When Li2ZnGeO4 in Pc is calculated with HSE06, the total moment μ_tot is 0.00 μB per formula unit.
We ran r2SCAN on Na6SrSb2S9 in R-3 and found that its total magnetic moment per formula unit is 0.00 μB.
We ran r2SCAN+rVV10 on CsYZr3N5 in P63mc and found that its net magnetic moment is 0.00 μB per formula unit.
We ran vdW-DF-cx on KNaNiF4 in I4mm (remark: another spin order may be lower) and found that its magnetic moment is 2.00 μB per formula unit.
We ran r2SCAN on Ag4MgNi3O8 in R-3m (remark: the magnetic order is undecided) and found that its magnetic moment per formula unit is 0.06 μB.
We ran r2SCAN+U+rVV10 on CrTiNbO6 in Pc and found that its magnetic moment per formula unit is 0.00 μB.
We ran HSE06 on Bi2GaO5 in Cc and found that its total magnetic moment per formula unit is 0.00 μB.
We ran r2SCAN on YTi4N5 in R-3m and found that its net moment is 0.00 μB/formula unit.
We ran r2SCAN on Fe5CoNi2 in Cmm2 (remark: another spin order may be lower) and found that its net magnetic moment is 16.45 μB per formula unit.
We ran r2SCAN on Gd2OsIr3 in R-3m and found that its net moment per formula unit is 13.3 μB.
When InTi5N4 in P63/mmc is calculated with r2SCAN (remark: the magnetic order is undecided), the magnetic moment per formula unit is 0.5 μB.
We ran r2SCAN on Au5Si3 in C2 and found that its magnetic moment is 0.00 μB/formula unit.
We ran r2SCAN+rVV10 on Sr2HgIn in Fm-3m and found that its magnetic moment per formula unit is 0.00 μB.
When Nb4Ru in R-3m is calculated with r2SCAN, the total magnetization per formula unit is 0.00 μB.
When LaCuSi3 in I4mm is calculated with LDA, the magnetic moment per formula unit is 0.00 μB.
When Rb3Np3VS8 in R-3m is calculated with r2SCAN+rVV10, the magnetic moment is 13.00 μB per formula unit.
When Ni2GaAl in Fm-3m is calculated with r2SCAN, the magnetic moment is 0.00 μB per formula unit.
When NiZnGe in Pnma is calculated with r2SCAN, the net moment is 0.00 μB/formula unit.
We ran r2SCAN+rVV10 on KCuGaF6 in P-42_1m and found that its total magnetic moment is 0.00 μB/formula unit.
We ran r2SCAN on Ag3SO4 in Fm-3m and found that its net magnetic moment is 0.00 μB/formula unit.
We ran r2SCAN+U on MgTiSn(PO4)3 in R3c and found that its magnetic moment is 1.00 μB/formula unit.
When V4SnTe8 in F-43m is calculated with HSE06, the total magnetization per formula unit is 7.93 μB.
When trechmannite (AgAsS2) is calculated with r2SCAN+rVV10, the net magnetic moment is 0.00 μB per formula unit.
When Ca4GdO(BO3)3 in Cm is calculated with rev-vdW-DF2, the total spin moment is 7.00 μB/formula unit.
When LiYS2 in R-3m is calculated with r2SCAN, the net magnetic moment is 0.00 μB/formula unit.
When FeCo in Imma is calculated with r2SCAN, the net magnetic moment is 4.71 μB/formula unit.
When Bi2CuO4 in P4/ncc is calculated with r2SCAN+rVV10, the total spin moment per formula unit is 0.00 μB.
We ran PBEsol on Co2NCl in P3m1 (remark: another spin order may be lower) and found that its magnetic moment per formula unit is 1.27 μB.
We ran r2SCAN on CuSbSe2 in F-43m and found that its magnetic moment is 0.00 μB per formula unit.
We ran r2SCAN+rVV10 on K2SbOF5 in C2/m and found that its total magnetic moment is 0.00 μB/formula unit.
When Ge4Mo3N9 in Pm is calculated with r2SCAN, the total magnetic moment per formula unit is 0.00 μB.
We ran r2SCAN on Mg2Cu2SbP in Pmc2_1 and found that its magnetic moment is 0.00 μB per formula unit.